| Crystal | Symmetry | Theory | Remark | Result |
|---|---|---|---|---|
| BiAcCs2Te4 | P2/m, No. 10 | MACE-MPA-0 (machine-learned potential) | - | unit-cell volume 354.1 Å³; number of formula units Z 1 |
| BaSrZr2O6 | I4mm | rigid-ion Morse (force field) | doubtful | unit-cell volume 291.7 Å³; number of atoms in the cell 20; volume per atom 14.59 Å³ |
| CmPO4 | P2_1/c, No. 14 | r²SCAN | - | volume of the unit cell (24 atoms) 292.3 Å³ |
| TlAgTe | P-62m | GGA-PBE | - | unit-cell volume 255.7 Å³; number of atoms in the cell 9 |
| Ni2LaMgSb2 | P-3m1, No. 164 | DFT-LDA | - | volume of the conventional unit cell (6 atoms) 115.2 Å³ |
| Ge2Si3 | Cm | GFN1-xTB (tight binding) | - | conventional cell volume (20 atoms) 457.8 Å³ |
| CrMnF6 | I4/mmm, No. 139 | r²SCAN | - | unit-cell volume 223.4 Å³; number of formula units Z 2 |
| ordered GaSb0.5As0.5 | P-4m2, No. 115 | MACE-MPA-0 (machine-learned potential) | - | unit cell volume (12 atoms) 320.1 Å³ |